Simulation summary

[DFT-PBE] Ba2MnOs4Si4 [#63]: cell volume = 866.8 Å³, number of formula units Z = 4
[r2SCAN+rVV10] CrTa2Se2S4 [#160]: unit cell volume (hexagonal axes) = 537.3 Å³, number of formula units Z = 3
[DFT-r2SCAN] YPd4 [#83]: unit-cell volume = 334.8 Å³, number of formula units Z = 4
[r2SCAN+U] Cu2Ni4(TeO6)(TeO3)2 [#2]: cell volume = 263.3 Å³, number of formula units Z = 1
[HSE06+D3] C16H12O2 [#14]: unit cell volume = 1165 Å³, number of formula units Z = 4, volume per atom = 9.706 Å³
[r2SCAN+rVV10] Th2N2Te3 [Immm]: unit cell volume = 359.8 Å³, number of formula units Z = 2
[DFT-r2SCAN] TlGeSe3 [#167]: cell volume (hexagonal axes, Z = 6) = 945.9 Å³
[r2SCAN+rVV10] KNi2P2 [#139]: unit-cell volume (10 atoms) = 180.6 Å³
[revTPSS] B2 AlRu: unit cell volume (Z = 1) = 26.50 Å³
[DFT-HSE06] BaTaNO2 [Imma]: conventional cell volume (Z = 4) = 274.8 Å³
[MACE-MPA-0+D3(BJ) (machine-learned potential)] ScInN2 [#74]: conventional cell volume = 380.6 Å³, number of formula units Z = 8, volume per atom = 11.89 Å³
[DFT-r2SCAN] PdGa6Ge2 [#189]: unit cell volume = 159.5 Å³, number of atoms in the cell = 9, volume per atom = 17.72 Å³
[DFT-PBEsol] Pb3SnSe2Te2 [P4/mmm]: cell volume (Z = 1) = 243.5 Å³
[PET-OMat-S (machine-learned potential)] Pd8CuAuIn6 [#139]: unit-cell volume (Z = 2) = 554.6 Å³
[revPBE+D3] C15 ZrFe2: volume of the unit cell (Z = 8) = 334.1 Å³
[PET-MAD-S 1.6 (machine-learned potential)] body-centered cubic gold: cell volume V = 35.64 Å³, number of atoms in the cell = 2
[MACE-MPA-0 (machine-learned potential)] WSiC2 [P63mc]: unit cell volume = 91.86 Å³, number of atoms in the cell = 8
[DFT-PBEsol] CaBi2SiO6 [R3]: unit-cell volume (hexagonal axes, Z = 3) = 377.8 Å³
[DFT-r2SCAN] HfZrNi6 [#194]: unit-cell volume = 203.0 Å³, number of formula units Z = 2
[rVV10] LaY5Cl6 [#8]: cell volume V (24 atoms) = 689.0 Å³
[GFN1-xTB (tight binding)] Pt2MoS4Se2 [#187] (remark: doubtful: this method may have relaxed the cell to another structure than the given one): cell volume = 155.1 Å³, number of formula units Z = 1
[DFT-PBEsol] Zr3PtNi2Zn3 [P-62m]: unit cell volume = 142.0 Å³, number of formula units Z = 1
[DFT-r2SCAN] Li2MgPdO3 [Pmmn]: volume of the conventional unit cell (28 atoms) = 286.4 Å³
[HSE06+D3] N (nitrogen) [#2]: unit-cell volume (4 atoms) = 84.13 Å³